DFT results

## Cu2HgSnTe2S2 (C2, #5)
r2SCAN+rVV10 results
imaginary part of the dielectric constant due to interband transitions at 0.5 eV: 3.9
imaginary part of the dielectric constant due to interband transitions at 0.75 eV: 4.4
imaginary part of the dielectric constant due to interband transitions at 1 eV: 5.0
imaginary part of the dielectric constant due to interband transitions at 1.25 eV: 7.9
imaginary part of the dielectric constant due to interband transitions at 1.5 eV: 10
imaginary part of the dielectric constant due to interband transitions at 2 eV: 7.2

## ZrAu4Zn3 (R-3m, #166)
r²SCAN results
imaginary part of the dielectric constant due to interband transitions at 0.5 eV: 125
imaginary part of the dielectric constant due to interband transitions at 0.75 eV: 62
imaginary part of the dielectric constant due to interband transitions at 1 eV: 35
imaginary part of the dielectric constant due to interband transitions at 1.25 eV: 27
imaginary part of the dielectric constant due to interband transitions at 1.5 eV: 18
imaginary part of the dielectric constant due to interband transitions at 2 eV: 13

## La3Pd2Ge3 (Cmcm, #63)
r²SCAN results
imaginary part of the dielectric constant due to interband transitions at 3 eV: 12
imaginary part of the dielectric constant due to interband transitions at 5 eV: 8.9

## SrPt (Pnma, #62)
r²SCAN results
imaginary part of the dielectric constant due to interband transitions at 3 eV: 11
imaginary part of the dielectric constant due to interband transitions at 5 eV: 5.3

## Sc3NbPt12 (P4/mmm, #123)
r²SCAN results
imaginary part of the dielectric constant due to interband transitions at 0.5 eV: 25
imaginary part of the dielectric constant due to interband transitions at 0.75 eV: 26
imaginary part of the dielectric constant due to interband transitions at 1 eV: 28
imaginary part of the dielectric constant due to interband transitions at 1.25 eV: 29
imaginary part of the dielectric constant due to interband transitions at 1.5 eV: 29
imaginary part of the dielectric constant due to interband transitions at 2 eV: 36

## Sr2CuSbP (Cmc21)
r2SCAN+rVV10 results
imaginary part of the dielectric constant due to interband transitions at 3 eV: 7.1
imaginary part of the dielectric constant due to interband transitions at 5 eV: 7.0

## SrLaRh5As2 (P4/mmm)
r²SCAN results
imaginary part of the dielectric constant due to interband transitions at 3 eV: 8.9
imaginary part of the dielectric constant due to interband transitions at 5 eV: 6.8

## Sc11Ag4Al9 (Cmmm)
r²SCAN results
imaginary part of the dielectric constant due to interband transitions at 0.5 eV: 54
imaginary part of the dielectric constant due to interband transitions at 0.75 eV: 39
imaginary part of the dielectric constant due to interband transitions at 1 eV: 33
imaginary part of the dielectric constant due to interband transitions at 1.25 eV: 31
imaginary part of the dielectric constant due to interband transitions at 1.5 eV: 29
imaginary part of the dielectric constant due to interband transitions at 2 eV: 24